Simulation summary

GGA-PBEsol gives cubic perovskite rubidium cadmium fluoride a cell volume (Z = 1) of 86.34 Å³ and a volume per atom of 17.27 Å³.

MACE-MPA-0 (machine-learned potential) predicts that BaCd2O3 (space group P-3m1) has a cell volume of 96.02 Å³ and a number of atoms in the cell of 6.

PET-OMat-S (machine-learned potential) predicts that PbZn2S2Se (space group I-4m2) has a cell volume of 312.0 Å³ and a number of atoms in the cell of 12.

rVV10 predicts that WMoTe4 (space group Pm) has a cell volume of 323.3 Å³ and a number of atoms in the cell of 12.